Computed values

Task: estimate the r2SCAN result for MoPt6Zn (space group P4/mmm).
Answer: mean spins with what they induce (Mo) 0.58 μB

Task: estimate the r2SCAN result for IrFeBiO$_6$ (space group P-31c, No. 163).
Answer: mean spins with what they induce (Fe) 5.56 μB

Task: estimate the r²SCAN+U result for TiSc$_2$FeO$_6$ (space group P1, No. 1) (remark: Some of its fitted couplings may be false, so none of these values can be relied on).
Answer: mean spins with what they induce (Fe) 4 μB

Task: estimate the r2SCAN result for gadolinium oxide (Gd$_2$O$_3$) (space group R-3c, No. 167).
Answer: mean spins with what they induce (Gd) 7 μB

Task: estimate the r²SCAN+U+rVV10 result for saltonseaite (MnNaK$_3$Cl$_6$).
Answer: mean spins with what they induce (Mn) 5 μB

Q: What does r2SCAN give for CuBaTe$_2$O$_7$ (space group Ama2, No. 40)?
A: The mean spins with what they induce (Cu) is 1 μB.

Task: estimate the r2SCAN result for sodium perruthenate (NaRuO$_4$) (space group I4$_1$/a, No. 88).
Answer: mean spins with what they induce (Ru) 0.81 μB

Q: What does r²SCAN+rVV10 give for AlGdBa$_2$Se$_5$ (space group P-1, No. 2)?
A: The mean spins with what they induce (Gd) is 7 μB.

Task: estimate the r2SCAN result for A-site-ordered perovskite Co$_2$LaBaO$_6$ (space group P4/mmm, No. 123).
Answer: mean spins with what they induce (Co) 3.18 μB

Task: estimate the r2SCAN result for MnCo$_3$S$_4$ (space group P-43m, No. 215).
Answer: mean spins with what they induce (Co) 2.52 μB and mean spins with what they induce (Mn) 3.56 μB

Q: What does r2SCAN give for Bi2NiRuO6 (space group P21/c)?
A: The mean spins with what they induce (Ni) is 1.85 μB and the mean spins with what they induce (Ru) is 1.84 μB.

Q: What does r²SCAN+U+rVV10 give for C$_6$H$_{18}$Mn$_2$O$_{16}$ (space group P-1, No. 2)?
A: The mean spins with what they induce (Mn) is 5 μB.

Task: estimate the r2SCAN result for OsSrK$_2$O$_5$ (space group Immm, No. 71).
Answer: mean spins with what they induce (Os) 1.52 μB

Q: What does r²SCAN+U give for MnCo$_3$Li$_2$O$_8$ (space group C2/m, No. 12)?
A: The mean spins with what they induce (Mn) is 3 μB.

Q: What does r2SCAN give for Ga$_5$FeTi (space group P4/mmm, No. 123)?
A: The mean spins with what they induce (Fe) is 1.35 μB.

Task: estimate the r²SCAN+U result for VH2P3O10 (space group P21/c).
Answer: mean spins with what they induce (V) 2 μB

Task: estimate the r2SCAN result for CrB-type LaGa (space group Cmcm).
Answer: mean spins with what they induce (La) 0.08 μB

Task: estimate the r2SCAN result for VMgO$_2$ (space group Fd-3m, No. 227).
Answer: mean spins with what they induce (V) 2.76 μB

Task: estimate the r²SCAN+U result for alpha-VO(TeO3) (space group P21/c).
Answer: mean spins with what they induce (V) 1 μB

Task: estimate the r²SCAN+U result for TiFeF$_6$ (space group Immm, No. 71).
Answer: mean spins with what they induce (Fe) 4 μB

Q: What does r²SCAN+U+rVV10 give for VRbCl$_3$ (space group P6$_3$/mmc, No. 194)?
A: The mean spins with what they induce (V) is 3 μB.

Q: What does r2SCAN give for RhVP (space group Pnma, No. 62) (remark: The state that began with all its spins parallel has moments of quite other sizes, and lies 86 meV per spin above this order in r2SCAN, which is far less than in the model. So its spins don't follow the model, and none of these values can be relied on)?
A: The mean spins with what they induce (V) is 1.79 μB.

Q: What does r2SCAN give for NbSI (space group F-43m)?
A: The mean spins with what they induce (Nb) is 0.50 μB.

Q: What does r2SCAN give for Co$_2$NbTi (space group P4/mmm, No. 123)?
A: The mean spins with what they induce (Co) is 1.46 μB.